Simulation summary

- Sc-Mg-Ir compound Sc<sub>2</sub>MgIr<sub>2</sub> in Immm: r²SCAN density of states at the Fermi level 0.51 per eV per atom
- Pbam Pb3O4(110) on Fm-3m AgBr(111): r²SCAN+rVV10 interface separation energy 0.501 J m-2, smallest cross-interface atomic separation 2.20 angstrom, interface dipole potential -1.33 eV
- AuAlS<sub>2</sub> (gold aluminum sulfide) in R3m: HSE density 6.563 g cm⁻³, average nearest-neighbor distance 2.360 angstrom, lattice parameter a 3.504 angstrom, mean distance between the gold site and the 4 closest atoms 2.677 angstrom
- Cu<sub>3</sub>PSe<sub>2</sub>S<sub>2</sub> in Pmn2<sub>1</sub>: r²SCAN with spin–orbit coupling (remark: The undoped crystal's own electrons and holes change the coefficient by 10 μV/K or more up to 10¹⁹ per cm³ at 900 K, and the second set's often at heavier doping and lower temperature too. Those values hang on the gap, and on giving electrons and holes the same relaxation time. r2SCAN usually makes a gap too narrow. HSE06 gives these bands a gap of 1.56 eV) carrier concentration n = p in the undoped material at 600 K 3.9e+16 per cm³, carrier concentration n = p in the undoped material at 900 K 1.4e+18 per cm³
- Nd-Pd-Sn compound NdPdSn in Pnma, (101) slab, outermost layer Nd, subsurface NdPdSn: r²SCAN half the trace of the surface stress tensor (tensile positive) 0.6 N/m
- BaCo(SO<sub>4</sub>)<sub>2</sub> in P-1: r²SCAN+U frequency-pressure slope of the highest phonon mode 2.9 cm-1/GPa, mode gamma of the highest-energy phonon 0.11, minimum mode Grüneisen parameter γ<sub>min</sub> (ω ≥ 50 cm-1) 0.07, K<sub>0</sub> 45 GPa
- Cu<sub>2</sub>CdSnTe<sub>3</sub>S in Cm, Co replacing Sn, growth conditions giving the lowest defect formation energy: r²SCAN+rVV10 with HSE06 band edges (remark: further charges may be stable) defect formation energy of the 0 charge state for E<sub>F</sub> at the valence band edge 1.34 eV, defect formation energy of the -1 charge state for E<sub>F</sub> at the valence band edge 1.45 eV, defect formation energy of the -2 charge state for E<sub>F</sub> at the valence band edge 2.05 eV
- lithium barium orthophosphate in P31c, p-type transport: HSE06 with spin–orbit coupling Seebeck coefficient (1e+18 cm⁻³ doping, 600 K) 772 μV/K, Seebeck coefficient (1e+19 cm⁻³ doping, 600 K) 574 μV/K, Seebeck coefficient (1e+20 cm⁻³ doping, 600 K) 377 μV/K, Seebeck coefficient (1e+21 cm⁻³ doping, 600 K) 189 μV/K
- Mg2Al2Te2Se3 in P-3m1, at 600 K: r²SCAN+rVV10 lattice contribution to the thermal conductivity 1.6 W/m·K, κ<sub>L</sub> (isotopically pure) 1.7 W/m·K, lattice thermal conductivity at a grain size of 100 nm 1.4 W/m·K, thermal diffusivity of the lattice 1.1 mm²/s, C<sub>V</sub> 1.56 MJ/(m³ K), anharmonic phonon line width in % of frequency (heat-capacity-weighted average) 7.7
- LiLu(CO<sub>3</sub>)<sub>2</sub> in R-3: r²SCAN valence-band separation E<sub>v1</sub> − E<sub>v2</sub> 0.19 eV
- NaLiH<sub>4</sub>O<sub>2</sub>BrI in Pm, external pressure of 2 GPa: PBEsol+D3(BJ) calculated E<sub>g</sub>^dir 4.223 eV
- P-421m BaS3(001) on Fm-3m PbSe(100): r²SCAN+rVV10 interface separation energy 0.29 J m-2, smallest cross-interface atomic separation 3.16 angstrom, interface dipole potential 0.09 eV
- Mg2Ag3 in I4/mmm, (110) surface: RPBE (remark: on (110), next to Ag) dissociative chemisorption energy of H<sub>2</sub> with fragments on neighbouring sites at the RPBE level 0.55 eV
- AlSiCN in P3m1, (0001) plane strained biaxially by +2.4%, remaining dimensions unchanged: r²SCAN (remark: without LO-TO splitting) highest phonon wavenumber at q = 0 (without LO–TO splitting) 764 cm-1
- Cs2NaInI4 in P2/m, +3% biaxial strain in the (001) plane: r²SCAN volume per atom 49.0 Å3/atom
- Cs<sub>2</sub>NbTeS<sub>2</sub> in C2/m: r²SCAN+rVV10 mean atoms-in-molecules (AIM) basin volume for Cs 40.4 Å³, mean atoms-in-molecules (AIM) basin volume for Nb 16.6 Å³, mean atoms-in-molecules (AIM) basin volume for Te 56.6 Å³, mean atoms-in-molecules (AIM) basin volume for S 37.6 Å³
- Sr<sub>3</sub>LaFe<sub>4</sub>O<sub>12</sub> (strontium lanthanum iron oxide) in Im-3m, neutral C interstitial defect, calculated in a cell of 40 atoms: r²SCAN (remark: doubtful) net μ<sub>spin</sub> per cell 34.18 μB
- ordered Sr<sub>0.5</sub>Ca<sub>0.5</sub>N in C2/m: r²SCAN rms vibrational amplitude of Sr in the a direction at 298 K 0.099 angstrom, b-axis RMS displacement of Sr at 298 K 0.087 angstrom, rms displacement of Sr along c at 298 K 0.092 angstrom, rms vibrational amplitude of Ca in the a direction at 298 K 0.100 angstrom, b-axis RMS displacement of Ca at 298 K 0.090 angstrom, rms displacement of Ca along c at 298 K 0.086 angstrom
- Na2ThBr6 in Pnnm: r²SCAN+rVV10 net magnetic moment μ 0.00 μB/atom
- YRu2BC in Cmcm: r²SCAN electric field gradient (EFG) V<sub>zz</sub> at yttrium nuclei 2.15 ×10²¹ V/m², EFG asymmetry parameter η at the Y site 0.04, electric field gradient (EFG) V<sub>zz</sub> at ruthenium nuclei -3.60 ×10²¹ V/m², EFG asymmetry parameter η at the Ru site 0.31, Ru quadrupolar coupling magnitude 40.0 MHz, Ru NQR frequency ν<sub>NQR</sub> (highest line) 11.8 MHz
- CaNd<sub>3</sub>O<sub>4</sub>Se<sub>2</sub>Br in Amm2: r²SCAN+rVV10 volume per atom 20.3 Å3/atom
- diamond-cubic germanium, Ru<sub>i</sub> migration, net charge 0, unpaired electrons: 2: RPA+ on HSE06's orbitals (remark: The program warned of gap_may_close) 3D migration barrier 0.50 eV
- Sr3CoTa2O9 in P-3m1: HSE maximum magnitude of the atomic-sphere moment μ(Co) 2.63 μB
- Sr-Pb compound SrPb<sub>3</sub> in Pm-3m: r²SCAN PDOS(E<sub>F</sub>) of strontium 4d orbitals per eV per atom of Sr 0.20, PDOS(E<sub>F</sub>) of lead 6s orbitals per eV per atom of Pb 0.021, PDOS(E<sub>F</sub>) of lead 6p orbitals per eV per atom of Pb 0.23